With r²SCAN+rVV10, we obtain for MnCrAlO4 (Imma) a largest single-site spin moment (m_max) of 4.133 Bohr magnetons.
Calculations on BeCo2O4 (Fd-3m, #227) with r2SCAN meta-GGA yield a compression modulus of 247 GPa.
With r2SCAN meta-GGA, we obtain for Sc8RuCu2 (C2/m, #12) a Sc-3d N(EF) per eV per Sc atom of 0.44, a Ru-4d N(EF) per eV per Ru atom of 0.072 and a Cu-3d N(EF) per eV per Cu atom of 0.051.
With r²SCAN+U, we obtain for Sr4CoRuO8 (Cmmm, #65) an average spin moment ms per Co site including the moments it induces of 4 Bohr magnetons and an average spin moment ms per Ru site including the moments it induces of 3 Bohr magnetons.
With r2SCAN meta-GGA, we obtain for Ti2NbIn (P4/mmm, #123) an average Ti Bader charge of 0.85 e, an average Nb Bader charge of -0.73 e and an average In Bader charge of -0.96 e.
Calculations on F on O's site next to Mg on Zn's site in wurtzite ZnO (P63mc) with HSE06 hybrid DFT yield a complex binding energy (isolated defects minus complex) for F_O^{•} + Mg_Zn^{×} ⇌ (F_O–Mg_Zn)^{•} of 0.06 eV.
Calculations on the (221) surface of ordered RhIn0.5Al0.5 (Fm-3m, #225) with r²SCAN+rVV10 yield an E_vac − EF of 4.7 eV.
Calculations on BiCuTeO6 (P2/c) with r2SCAN meta-GGA yield an energy separation to the next valence band of the same spin of 0.00 eV.
Calculations on MoNiAs (Pnma, #62) with r2SCAN meta-GGA yield a magnetic moment at the Mo site of 0.61 Bohr magnetons and a magnetic moment at the Ni site of 0.08 Bohr magnetons.
Calculations on Bi4Ru6O19 (P1, #1) with r2SCAN meta-GGA yield a largest local moment of 0.92 Bohr magnetons and a net magnetization of 0.00 T.
Calculations on CrGeN2 (P63/mmc) with DFT-LDA yield a mean density of states in a window of roughly ±0.2 eV centred on EF of 0.344 states/eV per atom.
With HSE06 hybrid DFT, we obtain for HfIr2Ga (I4/mmm, #139) a lowest zone-center optical phonon frequency (negative if imaginary) of 127.1 1/cm.